Task: estimate the DD-RSH-CAM result for the W$_{Ta}$ defect in ZnTa$_2$O$_6$ (#136).
Answer: (3-/2-) charge transition level above the VBM 5.25 eV

Task: estimate the r2SCAN with HSE06 band edges result for the O$_{i}$ defect in scheelite-type SrMoO$_4$ (remark: further charges may be stable).
Answer: (0/1+) charge transition level above the VBM 1.16 eV, (0/1+) charge transition level below the CBM 4.09 eV, (1-/0) charge transition level above the VBM 3.22 eV, (1-/0) charge transition level below the CBM 2.03 eV, (2-/1-) charge transition level above the VBM 3.45 eV and (2-/1-) charge transition level below the CBM 1.79 eV

Q: What does r2SCAN with HSE06 band edges give for the V$_{As}$ defect in ordered Ga$_{0.875}$Al$_{0.125}$As (#216) (16e site (0.88, 0.88, 0.88)) (remark: further charges may be stable)?
A: The (1+/3+) charge transition level above the VBM is 0.04 eV, the (1+/3+) charge transition level below the CBM is 1.43 eV, the (1-/1+) charge transition level above the VBM is 0.76 eV, the (1-/1+) charge transition level below the CBM is 0.70 eV, the (3-/1-) charge transition level above the VBM is 1.17 eV and the (3-/1-) charge transition level below the CBM is 0.29 eV.

Task: estimate the HSE06 hybrid DFT result for the V$_{Cu}$ defect in Cu$_2$HgSnS$_4$ (#121).
Answer: (1-/0) charge transition level above the VBM 0.03 eV and (1-/0) charge transition level below the CBM 0.66 eV